Calculated properties

According to RPA@r²SCAN, SnW$_3$Ta$_2$ (Cmmm) has a ΔH$_f$ of 0.12 eV per atom.
At the MS-B86bl level, CoAuCu (P3m1) (+3% biaxial strain in the (11-20) plane) shows a DOS within ~0.2 eV of E$_F$ of 0.685 states/eV per atom, a Fermi velocity averaged over the Fermi surface of 4.456 10⁵ m/s, a spin polarisation of the electronic states near the Fermi level of -54.74 %, a largest single-site spin moment (m$_{max}$) of 1.856 μ_B, a strain-induced change in total energy of 16.12 meV atom⁻¹ and a mean in-plane stress (negative in compression) of 6.491 GPa.
According to r²SCAN, Sn$_4$Ga$_2$Mn$_6$Tm (P6/mmm) has a shear modulus G of 55.0 GPa, an E-modulus of 130 GPa, a Poisson's ratio of 0.18, a ρ of 7.90 g/cm3, an inverse volume compressibility of 66.9 GPa and a universal elastic anisotropy index of 0.10.
At the PBEsol+SOC level, the CuNi$_2$Co (110) surface (P4/mmm) (3.5 Å thick film) shows a magnetic moment per atom of 0.78 μ_B/atom.
At the r²SCAN+DMFT at 600 K, paramagnetic level, BiIrO4 (P21/c) (double counting: following, kelvin: 600) shows a charge gap of the paramagnetic DMFT solution of 0.0 eV and a mass renormalisation factor within DMFT of 1.35.
At the r²SCAN+rVV10 level, C$_{16}$H$_{16}$I$_2$O$_{14}$Zn$_2$ (C2) shows an energy above the ground-state hull of 155 meV atom⁻¹, a cohesive energy E$_c$ of 4.82 eV per atom, a ρ of 2.37 g/cm3 and a formation energy E$_f$ calculated with spin–orbit coupling (SOC) of -0.684 eV per atom.
At the r²SCAN level, LaBiO4 (P21/c) shows a magnetic moment per atom of 0.00 μ_B/atom.
According to r²SCAN+rVV10, In$_5$CuSe$_4$S$_4$ (F$\bar{4}$3m) has a calculated E$_g$ (direct) of 0.52 eV.
At the r²SCAN level, Be$_2$Si$_2$As$_3$P (C2) shows a ratio of bulk to shear moduli (K/G) of 1.31, a longitudinal wave velocity of 6.89 km s⁻¹, a transverse wave speed c$_T$ of 4.23 km s⁻¹, an average sound velocity of 4.67 km s⁻¹, a Debye temperature (Θ$_D$) of 528 K and a κ$_L$,min of 1.2 W/m-K.
According to r²SCAN+rVV10, Ba4TeSeI2 (P2/m) has an electric field gradient V$_{zz}$ at Te of -1.95 ×10²¹ V/m², an EFG asymmetry (Te) of 0.97, an electric field gradient V$_{zz}$ at Se of 1.26 ×10²¹ V/m² and an EFG asymmetry (Se) of 0.94.
According to r²SCAN, Ca$_2$GeN (Cmcm) has a real part of the dielectric constant at a wavelength of 633 nm of 4.3 and an absorptive part ε$_2$ of the complex permittivity for 633 nm light of 6.5.
According to r²SCAN+U, UNa$_2$O$_3$ (C2/m) has an energy above the ground-state hull of 14 meV atom⁻¹ and a ρ of 6.39 g/cm3.